DFT results

crystal & symmetry & theory & effective density of valence states at 300 K [per cm³] & distance to the next valence band of its spin [eV] & distance to the valence top of the other spin [eV] \\
\hline
K₂CuF₄ (potassium tetrafluorocuprate(II)) & Cmce, #64 & r2SCAN & 1.2e+21 & 0.11 & 0.26 \\